We ran r²SCAN with HSE06 band edges on the point defect F$_\text{O}$ in BaSrZn$_2$O$_2$Se$_2$ [P3m1] (1c position, (x, y, z) = (2/3, 1/3, 0.45)) (remark: further charges may be stable) and found that its unpaired electrons (charge +1) is 0.00 and its unpaired electrons (charge 0) is 1.
When a film of MgF$_2$ (100) on K$_2$SO$_4$ (001) is calculated with r²SCAN+rVV10, the work of separation is 0.443 J/m², the shortest distance across is 2.06 Å and the interface dipole is 2.70 eV.